Calculated properties

Sr2Pd6ZnB (R-3m, no. 166)
functional: DFT (r2SCAN)
energy above the convex hull: 33 meV per atom
energy of cohesion: 4.17 eV per atom
DOS at the Fermi level: 0.28 per eV per atom
unenhanced Sommerfeld coefficient γ: 6.7 mJ/(mol K²)
density: 7.98 g/cm^3

La4AsTe2S (P2/m, no. 10)
functional: r²SCAN+rVV10
energy above the convex hull: 7 meV per atom
energy of cohesion: 5.53 eV per atom
DOS at the Fermi level: 0.44 per eV per atom
unenhanced Sommerfeld coefficient γ: 8.32 mJ/(mol K²)
density: 6.26 g/cm^3
ΔHf (incl. SOC): -2.022 eV per atom

Hf2SnC MAX phase
functional: DFT (r2SCAN)
energy above the convex hull: 0.0 meV per atom
energy of cohesion: 6.73 eV per atom
DOS at the Fermi level: 0.37 per eV per atom
unenhanced Sommerfeld coefficient γ: 3.52 mJ/(mol K²)
density: 11.69 g/cm^3
ΔHf (incl. SOC): -0.834 eV per atom
measured: density 11.8 g/cm³ (theoretical density from lattice parameters)

Y4IrCu3 (Pmm2, no. 25)
functional: DFT (r2SCAN)
energy above the convex hull: 9 meV per atom
energy of cohesion: 4.84 eV per atom
DOS at the Fermi level: 0.65 per eV per atom
unenhanced Sommerfeld coefficient γ: 12.24 mJ/(mol K²)
density: 7.12 g/cm^3
ΔHf (incl. SOC): -0.425 eV per atom

K2MnCrN4 (C2, no. 5)
functional: DFT (r2SCAN)
energy above the convex hull: 42 meV per atom
energy of cohesion: 3.89 eV per atom
DOS at the Fermi level: 0.21 per eV per atom
unenhanced Sommerfeld coefficient γ: 3.84 mJ/(mol K²)
density: 3.28 g/cm^3

YZrSn (P4/nmm, no. 129)
functional: DFT (r2SCAN)
energy above the convex hull: 0.0 meV per atom
energy of cohesion: 5.07 eV per atom
DOS at the Fermi level: 0.62 per eV per atom
unenhanced Sommerfeld coefficient γ: 4.35 mJ/(mol K²)
density: 6.29 g/cm^3
ΔHf (incl. SOC): -0.711 eV per atom

ZrTi7N8 (Fm-3m, no. 225)
functional: DFT (r2SCAN)
energy above the convex hull: 33 meV per atom
energy of cohesion: 6.71 eV per atom
DOS at the Fermi level: 0.43 per eV per atom
unenhanced Sommerfeld coefficient γ: 16.3 mJ/(mol K²)
density: 5.68 g/cm^3

CuPtS4 (C2/c, no. 15)
functional: r²SCAN+rVV10
energy above the convex hull: 146 meV per atom
energy of cohesion: 3.94 eV per atom
DOS at the Fermi level: 0.20 per eV per atom
unenhanced Sommerfeld coefficient γ: 2.82 mJ/(mol K²)
density: 4.93 g/cm^3
ΔHf (incl. SOC): -0.174 eV per atom

Au5InTe (P4/mmm, no. 123)
functional: DFT (r2SCAN)
energy above the convex hull: 132 meV per atom
energy of cohesion: 3.12 eV per atom
DOS at the Fermi level: 0.34 per eV per atom
unenhanced Sommerfeld coefficient γ: 5.67 mJ/(mol K²)
density: 14.08 g/cm^3
ΔHf (incl. SOC): 0.002 eV per atom

La8InGa2 (Immm, no. 71)
functional: DFT (r2SCAN)
energy above the convex hull: 75 meV per atom
energy of cohesion: 3.93 eV per atom
DOS at the Fermi level: 0.97 per eV per atom
unenhanced Sommerfeld coefficient γ: 25.1 mJ/(mol K²)
density: 6.59 g/cm^3

Zr6Pt7Ga16 (Fm-3m, no. 225)
functional: DFT (r2SCAN)
energy above the convex hull: 62 meV per atom
energy of cohesion: 4.84 eV per atom
DOS at the Fermi level: 0.30 per eV per atom
unenhanced Sommerfeld coefficient γ: 20.3 mJ/(mol K²)
density: 10.46 g/cm^3
ΔHf (incl. SOC): -0.722 eV per atom

Sc3Pd2Zn9 (Immm, no. 71)
functional: DFT (r2SCAN)
energy above the convex hull: 22 meV per atom
energy of cohesion: 2.83 eV per atom
DOS at the Fermi level: 0.51 per eV per atom
unenhanced Sommerfeld coefficient γ: 16.8 mJ/(mol K²)
density: 6.91 g/cm^3

Ba2RhP (Amm2, no. 38)
functional: r²SCAN+rVV10
energy above the convex hull: 36 meV per atom
energy of cohesion: 4.31 eV per atom
DOS at the Fermi level: 0.20 per eV per atom
unenhanced Sommerfeld coefficient γ: 1.92 mJ/(mol K²)
density: 6.00 g/cm^3

MgPd3In3 (R-3m, no. 166)
functional: DFT (r2SCAN)
energy above the convex hull: 69 meV per atom
energy of cohesion: 3.59 eV per atom
DOS at the Fermi level: 0.39 per eV per atom
unenhanced Sommerfeld coefficient γ: 6.44 mJ/(mol K²)
density: 8.58 g/cm^3

CsCoAmSe3 (Cmcm, no. 63)
functional: r²SCAN+rVV10
energy above the convex hull: 0.0 meV per atom
energy of cohesion: 4.05 eV per atom
DOS at the Fermi level: 0.41 per eV per atom
unenhanced Sommerfeld coefficient γ: 5.88 mJ/(mol K²)
density: 6.24 g/cm^3
ΔHf (incl. SOC): -1.317 eV per atom

SrZrSb (P4/nmm, no. 129)
functional: r²SCAN+rVV10
energy above the convex hull: 87 meV per atom
energy of cohesion: 4.45 eV per atom
DOS at the Fermi level: 0.33 per eV per atom
unenhanced Sommerfeld coefficient γ: 2.31 mJ/(mol K²)
density: 5.72 g/cm^3
ΔHf (incl. SOC): -0.876 eV per atom

CaPtGa4 (Cmcm)
functional: DFT (r2SCAN)
energy above the convex hull: 35 meV per atom
energy of cohesion: 3.80 eV per atom
DOS at the Fermi level: 0.28 per eV per atom
unenhanced Sommerfeld coefficient γ: 3.96 mJ/(mol K²)
density: 7.71 g/cm^3
ΔHf (incl. SOC): -0.610 eV per atom

K2Cu2OsO6 (R-3m, no. 166)
functional: DFT (r2SCAN)
energy above the convex hull: 78 meV per atom
energy of cohesion: 4.35 eV per atom
DOS at the Fermi level: 0.05 per eV per atom
unenhanced Sommerfeld coefficient γ: 1.4 mJ/(mol K²)
density: 5.33 g/cm^3
ΔHf (incl. SOC): -1.204 eV per atom

MgPt2In (P4/mmm, no. 123)
functional: DFT (r2SCAN)
energy above the convex hull: 20 meV per atom
energy of cohesion: 4.62 eV per atom
DOS at the Fermi level: 0.23 per eV per atom
unenhanced Sommerfeld coefficient γ: 2.12 mJ/(mol K²)
density: 13.31 g/cm^3
ΔHf (incl. SOC): -0.713 eV per atom

Sr3Cu2Ga9 (Immm)
functional: DFT (r2SCAN)
energy above the convex hull: 75 meV per atom
energy of cohesion: 3.15 eV per atom
DOS at the Fermi level: 0.27 per eV per atom
unenhanced Sommerfeld coefficient γ: 9.0 mJ/(mol K²)
density: 6.10 g/cm^3

ScTe (P4/nmm, no. 129)
functional: r²SCAN+rVV10
energy above the convex hull: 59 meV per atom
energy of cohesion: 4.66 eV per atom
DOS at the Fermi level: 0.61 per eV per atom
unenhanced Sommerfeld coefficient γ: 2.88 mJ/(mol K²)
density: 5.71 g/cm^3
ΔHf (incl. SOC): -1.294 eV per atom
measured: ScTe (hexagonal, P63/mmc): density 5.65 g/cm³ (298 K)

SrPb2Sb2 (R-3m, no. 166)
functional: r²SCAN+rVV10
energy above the convex hull: 0.0 meV per atom
energy of cohesion: 3.30 eV per atom
DOS at the Fermi level: 0.008 per eV per atom
unenhanced Sommerfeld coefficient γ: 0.090 mJ/(mol K²)
density: 7.18 g/cm^3
ΔHf (incl. SOC): -0.529 eV per atom

Fe3RhPt6 (P21/m, no. 11)
functional: DFT (r2SCAN)
energy above the convex hull: 62 meV per atom
energy of cohesion: 5.58 eV per atom
DOS at the Fermi level: 0.65 per eV per atom
unenhanced Sommerfeld coefficient γ: 15.3 mJ/(mol K²)
density: 16.58 g/cm^3
ΔHf (incl. SOC): -0.218 eV per atom

La3Ni2Al3 (Cmcm, no. 63)
functional: DFT (r2SCAN)
energy above the convex hull: 72 meV per atom
energy of cohesion: 4.43 eV per atom
DOS at the Fermi level: 0.84 per eV per atom
unenhanced Sommerfeld coefficient γ: 15.84 mJ/(mol K²)
density: 5.64 g/cm^3